{"compound": "AlCdInSe3Te", "space_group": "P1", "method": "DFT-r2SCAN", "unit-cell volume [Å³]": 204.9, "number of formula units Z": 1}
{"compound": "C3In2N6", "space_group": "C2/m", "method": "rVV10", "unit cell volume (Z = 2) [Å³]": 264.3}
{"compound": "intermetallic TiCoAl", "space_group": "Cmcm", "method": "DFT-PBEsol", "unit cell volume (12 atoms) [Å³]": 159.6}
{"compound": "pyrochlore O7Sn2Ta2", "method": "MS2", "unit cell volume [Å³]": 1200, "number of atoms in the cell": 88, "volume per atom [Å³]": 13.64}
{"compound": "intermetallic Sc3Fe3InGa8", "space_group": "Pm-3m", "method": "DFT-r2SCAN", "conventional cell volume (Z = 1) [Å³]": 239.2}
{"compound": "chalcopyrite copper indium telluride", "method": "DFT-r2SCAN", "volume of the conventional unit cell (Z = 4) [Å³]": 485.2}
{"compound": "molybdenum gallium carbide Mo2Ga2C", "space_group": "P6_3/mmc", "method": "DFT-PBEsol", "unit cell volume [Å³]": 141.5, "number of formula units Z": 2}
{"compound": "niobium tin gold carbide Nb8Sn3AuC4", "space_group": "Imm2", "method": "DFT-HSE06", "volume of the conventional unit cell [Å³]": 494.3, "number of formula units Z": 2}
{"compound": "Al2Cs2Ni5O14V2", "space_group": "P-1", "method": "r2SCAN+U+rVV10", "cell volume [Å³]": 328.5, "number of formula units Z": 1, "volume per atom [Å³]": 13.14}
{"compound": "intermetallic TiCu4Al", "space_group": "Cmmm", "method": "MACE-MPA-0 (machine-learned potential)", "cell volume [Å³]": 155.5, "number of atoms in the cell": 12}
{"compound": "manganese titanium selenide MnTiSe4", "space_group": "P2/m", "method": "optB88-vdW", "unit cell volume (6 atoms) [Å³]": 129.4}
{"compound": "InO6TeZn2", "space_group": "C2/c", "method": "DFT-r2SCAN", "unit cell volume (40 atoms) [Å³]": 507.2}